cubic PbTiO3 [Pm-3m]; DFT-r2SCAN; bulk modulus 193 GPa [experimental value: PbTiO3 (tetragonal perovskite, P4mm): bulk modulus 85.7 GPa (X-ray diffraction)]
orthorhombic intermetallic Zr3NbIn2 [Cmmm, No. 65]; DFT-r2SCAN; reflectance (450 nm) 54 %; reflectance (550 nm) 55 %; reflectance (633 nm) 56 %; reflectance (650 nm) 56 %
orthorhombic tetraindium tritelluride [Pnnm, No. 58], conduction-band electrons; HSE06 with spin–orbit coupling; Seebeck coefficient at 900 K (doping 1e+18 per cm³) -215 μV/K; Seebeck coefficient at 900 K (doping 1e+19 per cm³) -336 μV/K; Seebeck coefficient at 900 K (doping 1e+20 per cm³) -208 μV/K; Seebeck coefficient at 900 K (doping 1e+21 per cm³) -77 μV/K
monoclinic AmSbO4 [P21/c, No. 14]; DFT-r2SCAN; field gradient Vzz (Sb) 5.72 ×10²¹ V/m²; field gradient's asymmetry (Sb) 0.17; quadrupole coupling size (Sb) 75.1 MHz; highest NQR line (Sb) 22.4 MHz
tetragonal Ba3Ni2O5 (barium nickel oxide) [P4/nmm, No. 129]; r2SCAN+U; density 6.27 g/cm³; energy above competing phases 11 meV/atom
NbAs2(20-1) (C2/m) on CdTe(110) (F-43m); r2SCAN+rVV10; shortest distance across 2.62 Å; interface dipole 0.73 eV
LaCr4Se8 [R-3m]; DFT-r2SCAN; elastic constant (C11) 97.8 GPa; elastic constant (C12) 39.6 GPa; elastic constant (C13) 28.5 GPa; elastic constant (C33) 61.9 GPa; elastic constant (C44) 22.3 GPa; elastic constant (C14) -10.0 GPa
orthorhombic Ba2Bi2O5 (barium bismuth oxide) [Ima2, No. 46], under biaxial strain of -4.5% in the (001) plane, other dimensions fixed; DFT-PBEsol; energy relative to the unstrained cell 45.63 meV/atom; mean in-plane stress, positive in tension -9.199 GPa